First-principles data

Q: What does r²SCAN+U give for Cs3NpF7 (space group Cm)?
A: The unit-cell volume (Z = 2) is 538.1 Å³.